Nb4SiBi2 (I4/mcm); PBEsol; volume 19.4 Å³ per atom
double perovskite MnNiBi2O6 (P21/c); r²SCAN+U; VB effective density of states at 300 K 9.2e+19 cm^-3; separation of the two highest valence bands in the VBM spin channel 0.00 eV; ΔE to VB top of opposite spin 0.14 eV
In6Ba4O13 (Iba2), Ba 3d core level, reference: barium, in space group 229; r2SCAN; binding energy below the valence band edge 778.65 eV; core-level shift -1.85 eV; initial-state component of the XPS chemical shift -3.67 eV; final-state screening contribution to the chemical shift 1.81 eV
Ga2Sc6O (Fm-3m); r2SCAN; saturation magnetic polarisation Js 0.26 T; spin polarisation at the Fermi level 71 %
Sn5Li2Cl12 (C2/m); r²SCAN+rVV10; calculated SOC-corrected minimum direct gap 2.50 eV
C4H12CuN2O4 (P21/c), at 2 GPa; PBEsol+DMFT; largest paramagnetic-state d-shell local moment at long times 0.800 μ_B; maximum equal-time d-shell moment 0.908 μ_B
Ti3Y4GeO14 (R-3m), Nb at the Ti position; r²SCAN with HSE06 band edges; no. of unpaired electrons for defect charge +1 0.00; no. of unpaired electrons for defect charge 0 1; no. of unpaired electrons for defect charge -1 0.00
ordered Ni3In0.5Al0.5 (P4/mmm); r2SCAN; enthalpy of formation -0.23 eV/atom